Calculated properties

formula, space group, system, functional, remark, result
Cs3SO4F, "P-43m, no. 215", -, HSE06+BSE, -, binding energy E_b of the lowest-energy direct exciton 1.216 eV; refractive index at 589 nm including excitonic effects 1.629
WPt7, I4/mmm, -, EAM (force field), -, G_VRH 47.26 GPa; Hill Young's modulus E_H 133.1 GPa; second-order elastic constant C11 282.0 GPa; second-order elastic constant C12 218.0 GPa; second-order elastic constant C13 222.9 GPa; second-order elastic constant C33 283.6 GPa
Ra4LaIr3O12, C2/m, -, HSE, -, max. abs. magnetic moment per Ir atom (within atomic spheres) 0.61 Bohr magnetons; max. abs. magnetic moment per O atom (within atomic spheres) 0.12 Bohr magnetons
CoRuP2, "P2_1/m, no. 11", -, r²SCAN, -, calculated density 7.35 g/cc; energy relative to the most stable decomposition products 32 meV/atom; E_coh per atom 5.00 eV per atom; density of states at the Fermi level 0.24 per eV per atom
orthorhombic MgGeN2, -, -, r²SCAN, signs depend on the cell's orientation, piezoelectric coefficient e15 -0.42 C/m²; piezoelectric coefficient e24 -0.31 C/m²; piezoelectric coefficient e31 -0.50 C/m²; piezoelectric coefficient e32 -0.66 C/m²; piezoelectric coefficient e33 1.25 C/m²
fergusonite LuTaO4, "C2/c, no. 15", (010)-oriented surface, r²SCAN, -, r2SCAN molecular adsorption energy of H2 -0.10 eV
LaAuO, "P4/nmm, no. 129", Cl_O, HSE, "The perfect crystal gains by a distortion that a defect or a carrier set off in another calculation, so it is probably unstable at 0 K, and these numbers are for the undistorted form", (1+/0) level relative to the valence band maximum 0.38 eV; (1+/0) level's depth below the conduction band minimum 0.00 eV
F-43m GaN(110) on Fm-3m Li2S(110), -, -, r2SCAN+rVV10, -, work of separation 0.906 J/m^2; minimum interfacial distance 2.07 Å; interface dipole barrier 0.666 eV